Computed values

monoclinic La$_3$RhO$_6$ (P2$_1$/c)
functional: HSE
unit cell volume (40 atoms): 562.8 Å³

LiI (Fm-3m)
functional: PET-OMAD-S (machine-learned potential)
unit cell volume (Z = 4): 205.2 Å³
volume per atom: 25.65 Å³

monoclinic Be$_2$Si$_2$P$_3$Sb (C2)
functional: GGA-PBEsol
unit cell volume: 290.1 Å³
number of formula units Z: 2
volume per atom: 18.13 Å³

TiNbS4 (P63/mmc)
functional: r2SCAN+rVV10
unit cell volume (Z = 2): 232.0 Å³
volume per atom: 19.33 Å³

monoclinic Ti$_2$TaNb$_3$N$_6$ (Cm)
functional: PET-OMat-S (machine-learned potential)
unit cell volume: 254.8 Å³
number of formula units Z: 2
volume per atom: 10.62 Å³

orthorhombic CrPt$_5$ (Cmmm)
functional: DFT-LDA
unit cell volume: 170.7 Å³
number of atoms in the cell: 12

trigonal CuAsSe (P$\bar{3}$m1)
functional: DFT-LDA
unit cell volume (6 atoms): 124.9 Å³

rhombohedral Sr$_3$P$_2$O (R$\bar{3}$c)
functional: r²SCAN
unit cell volume (hexagonal axes): 858.6 Å³
number of atoms in the cell: 36
volume per atom: 23.85 Å³

orthorhombic In$_2$AlAs$_2$Sb (Imm2)
functional: DFT-LDA
unit cell volume (12 atoms): 329.0 Å³

NbCrN (P4/nmm)
functional: PET-OMAD-S (machine-learned potential)
unit cell volume (6 atoms): 65.64 Å³

orthorhombic Zr$_3$SiO$_8$ (Pmm2)
functional: MACE-MPA-0 (machine-learned potential)
unit cell volume (Z = 1): 136.2 Å³
volume per atom: 11.35 Å³

Th(SO4)(OH)2 (Pnma)
functional: r²SCAN
unit cell volume (Z = 4): 506.8 Å³
volume per atom: 12.67 Å³

malayaite (CaSnSiO$_5$)
functional: HSE
unit cell volume: 393.3 Å³
number of formula units Z: 4

cubic CsSe$_2$O$_6$ (Fd$\bar{3}$m)
functional: GGA-PBE
unit cell volume (72 atoms): 985.3 Å³
volume per atom: 13.69 Å³

rhombohedral Sr$_5$Te$_2$S$_3$ (R$\bar{3}$m)
functional: r2SCAN+rVV10
unit cell volume (hexagonal axes, 60 atoms): 1852 Å³

tetragonal Sr$_2$MgRh$_3$Zn$_4$ (P$\bar{4}$m2)
functional: r²SCAN
unit cell volume (Z = 1): 195.3 Å³